crystal	symmetry	theory	ΔE to next CB [eV]	hole effective mass m_p* [m0]	hole DOS mass m_dh [m0]	VB effective density of states at room temperature [per cm³]	energy separation between the two highest valence bands [eV]
rhombohedral Li2ScNpO6 (lithium scandium neptunium oxide)	R3, rhombohedral	r²SCAN	0.78	2.5	8.4	6.1e+20	0.22